When tetragonal Rb2VI2Cl4 in I4/mmm, No. 139 is calculated with r²SCAN+U+rVV10, the convex hull distance ΔE_hull is 104 meV per atom, the theoretical density is 3.66 g/cm^3 and the formation energy with SOC is -1.497 eV atom⁻¹. We ran r²SCAN on CuS3O9 in Cc and found that its mean Cu Bader volume is 9.3 Å^3, its mean S Bader volume is 7.3 Å^3 and its mean O Bader volume is 16.0 Å^3. We ran r²SCAN with HSE06 band edges on a substitutional nitrogen impurity at the oxygen site in monoclinic SrO2 in C2/c, No. 15 (reservoirs: phases into which the host would decompose) and found that its defect formation energy ΔHD,q (q = +1, EF = EV) is 1.28 eV, its defect formation energy ΔHD,q (q = 0, EF = EV) is 2.67 eV and its defect formation energy ΔHD,q (q = -1, EF = EV) is 5.78 eV. When BeTe (110) grown on Bi2MoO6 (100) is calculated with r²SCAN+rVV10, the interfacial work of separation is 1.14 J m⁻², the shortest film–substrate distance is 1.56 Å and the interfacial dipole is 0.545 eV. We ran r²SCAN on hexagonal Co7Pd in P-6m2, No. 187 and found that its small-sphere absorption in water over the 400–700 nm range is 11 μm²/μm³ and its small-sphere absorption in water over the 700–1350 nm range is 3.7 μm²/μm³. We ran r²SCAN on EuCrO4(OH) in P21/c and found that its net spin moment is 0.75 μ_B/atom. When rutile-type ZrO2 is calculated with r²SCAN, the electron band mass is 0.99 m_0. When tetragonal La2Zn7In in P-4m2, No. 115 is calculated with r²SCAN, the unscreened plasma energy ħω_pl is 4.6 eV, the rms Fermi velocity is 0.52 ×10⁶ m/s, the N_↑(EF) + N_↓(EF) is 0.61 per eV per atom, the electron–phonon coupling constant λ is 0.67, the electron–phonon transport coupling constant λtr is 0.72 and the energy below which phonons contribute 50% of the transport coupling constant λtr is 10 meV. When tetragonal Rb3Mn2Br7 in I4/mmm, No. 139 is calculated with HSE, the computed smallest direct gap is 4.66 eV. When orthorhombic BaSn2O3 in Pnn2, No. 34 is calculated with r²SCAN, the theoretical density is 5.47 g/cm^3. When orthorhombic NdNiGa2 in Cmmm, No. 65 is calculated with r²SCAN, the mean Nd Bader volume is 20.4 Å^3, the mean Ni Bader volume is 15.8 Å^3 and the mean Ga Bader volume is 19.7 Å^3. When monoclinic Tm3Co2Ge4 in C2/m, No. 12 is calculated with r²SCAN, the mean Tm Bader volume is 15.5 Å^3, the mean Co Bader volume is 14.4 Å^3 and the mean Ge Bader volume is 21.7 Å^3. We ran LDA on rhombohedral Pb3SnS4 in R-3m, No. 166 (4 GPa) (remark: without LO-TO splitting) and found that its highest optical phonon frequency at Γ is 252 1/cm. We ran r²SCAN on monoclinic ScHfFe2Al4 in Pm, No. 6 and found that its N_3d(EF) of Sc in states/(eV·Sc atom) is 0.59, its N_5d(EF) of Hf in states/(eV·Hf atom) is 0.59, its N_3d(EF) of Fe in states/(eV·Fe atom) is 0.84 and its N_3p(EF) of Al in states/(eV·Al atom) is 0.21. When a substitutional copper impurity at the gallium site in tetragonal La2Au4GaGe3 in P-4m2, No. 115 (site fraction 1/4) is calculated with GGA-PBEsol, the substitutional energy is 0.78 eV. When orthorhombic La8InAl2 in Immm, No. 71 is calculated with r²SCAN, the ε2^inter(0.5 eV) is 88, the ε2^inter(0.75 eV) is 60, the ε2^inter(1 eV) is 44, the ε2^inter(1.25 eV) is 41, the ε2^inter(1.5 eV) is 37 and the ε2^inter(2 eV) is 24. When free holes in monoclinic Si2SeS3 in Cm, No. 8 is calculated with HSE06+SOC, the largest ratio of power factor to scattering time at 300 K is 11 ×10¹⁰ W/(m K² s), the largest ratio of power factor to scattering time at 600 K is 23 ×10¹⁰ W/(m K² s) and the largest ratio of power factor to scattering time at 900 K is 30 ×10¹⁰ W/(m K² s). We ran r²SCAN with the coupling to phonons on tetragonal Ti4CO in I-4m2, No. 119 and found that its r2SCAN Sommerfeld coefficient is 10.81 mJ/(mol K²). When a sheet of Sc2S2BrI in Pmm2 (2 layers) is calculated with r²SCAN+D3(BJ), the cleavage energy Ecl is 0.23 J m⁻². We ran r²SCAN on tetragonal Ba2TaSnO6 in P4/mmm, No. 123 (12 GPa) and found that its computed energy gap is 0.00 eV. We ran r²SCAN+rVV10 on SnTeS4 in P2/m and found that its convex hull distance ΔE_hull is 57 meV per atom, its crystal binding energy relative to isolated atoms is 3.25 eV atom⁻¹, its theoretical density is 4.33 g/cm^3 and its formation energy with SOC is -0.193 eV atom⁻¹. We ran r²SCAN+rVV10 on orthorhombic Ba2SnSe3F2 in Pnma, No. 62 (calculated at 300 K) and found that its percentage ratio of third-order to harmonic forces under classical thermal sampling is 21, its percentage contribution of four-phonon processes to the scattering of heat-carrying phonons is 6 and its coherences' conductivity κC as a percentage of total lattice thermal conductivity is 10. When K2BiInBr6 in R3 is calculated with r²SCAN+rVV10 shifted to the HSE06 gap, the refractive index in the long-wavelength limit is 2.11, the electronic part of the relative permittivity (εel) is 4.45, the RI at 589 nm is 2.41, the birefringence in the long-wavelength limit is 0.008, the birefringence at 589 nm is 0.052 and the optical absorption edge at 1 μm⁻¹ (direct transitions only) is 2.23 eV. When orthorhombic SiO2 in Ama2, No. 40 (12 GPa) is calculated with HSE06+BSE, the electron–hole binding energy of the lowest direct excitonic state is 1.191 eV and the refractive index at λ = 589 nm from the Bethe–Salpeter equation is 1.630. Measurements on SiO2 (amorphous, fused quartz) at ambient pressure find a refractive index of 1.46 (visible). Measurements on SiO2 (α-quartz, P3121) at ambient pressure find an exciton binding energy of 0.6 eV (single crystal, approximate, absorption edge minus first exciton peak). When triclinic Pb2V2O5(SeO3)2 in P-1, No. 2 is calculated with revPBE, the computed smallest direct gap is 2.54 eV. We ran AM05 on hexagonal Cs6AgAuO2 in P-6m2, No. 187 and found that its lowest ω_opt(Γ) (< 0 if imaginary) is 15.09 1/cm. We ran r²SCAN on orthorhombic Ce2ReC2 in Pnma, No. 62 and found that its main component Vzz of the EFG tensor at Re is -44.1 ×10²¹ V/m², its EFG asymmetry parameter η at the Re site is 0.91, its modulus of the rhenium nuclear quadrupole coupling e²Qq/h is 2069 MHz and its highest-frequency Re NQR line is 555 MHz. When Ba2Ag2ThSe5 in C2/m is calculated with r²SCAN+rVV10, the volume is 28.5 Å3/atom. When Rb2Na2ZrTe4 in C222 is calculated with r²SCAN+rVV10, the enthalpy of formation is -1.12 eV atom⁻¹. We ran GFN1-xTB (tight binding) on 1T-TiS2 in P-3m1 (remark: doubtful: it relaxed to a cell whose proportions differ from the given one's by over 8%) and found that its DOS within ~0.2 eV of EF is 1.669 states/eV per atom and its mean Fermi velocity ⟨vF⟩ is 0.491 10⁵ m/s. When tetragonal MnCo in P4/mmm, No. 123 (double counting: fixed, bands: pbesol, kelvin: 600) is calculated with PBEsol+DMFT at 600 K with a fixed double counting, the magnetic-ion share of the DMFT DOS at the gap edge where that share is smaller (0 if gapless or if a wide band sets the gap) is 0.00 %. When monoclinic PdSe2 in P2_1/c, No. 14 is calculated with r²SCAN+rVV10, the Pd RMS displacement per axis at 298 K is 0.114 Å and the Se RMS displacement per axis at 298 K is 0.110 Å.